Computed values

## ThCr2Si2-type BaCo2As2
SevenNet-0 (machine-learned potential) results
unit cell volume (10 atoms): 199.9 Å³
volume per atom: 19.99 Å³

## Sb2S2Se in Immm
r2SCAN results
conventional cell volume (10 atoms): 271.1 Å³